Simulation summary

| Formula | Space group | Method | Remark | Magnetic moment [μB per formula unit] |
|---|---|---|---|---|
| monoclinic Cu1 F3 | C2/m, No. 12 | PBEsol+D3(BJ) | other calculations of this phase find no net moment | 2.0 |